Task: estimate the WC result for Cl_{Te} in stannite Cu₂HgSiTe₄ (site fraction 1/16) (remark: doubtful: it includes the strain energy of another functional's geometry).
Answer: substitution energy 0.16 eV

Task: estimate the LDA result for Hf₂CN₄ in P-3m1, #164.
Answer: K0 192 GPa

Task: estimate the r2SCAN result for YPdZn in P-62m, #189.
Answer: main component Vzz of the EFG tensor at Y -0.69 ×10²¹ V/m², quadrupole asymmetry parameter for yttrium 0.64, main component Vzz of the EFG tensor at Zn 1.19 ×10²¹ V/m², quadrupole asymmetry parameter for zinc 0.70, Zn quadrupolar coupling constant CQ (absolute value) 3.50 MHz and highest zero-field quadrupole resonance frequency of the Zn nuclei 0.973 MHz

Task: estimate the r2SCAN result for CoSn₈ in P-62m, #189.
Answer: elastic shear modulus 9.0 GPa, modulus of elasticity in tension 25.4 GPa, Poisson's ratio 0.42, crystallographic density Dx 7.38 g/cc, bulk modulus 50.2 GPa and elastic anisotropy index Aᵁ 1.0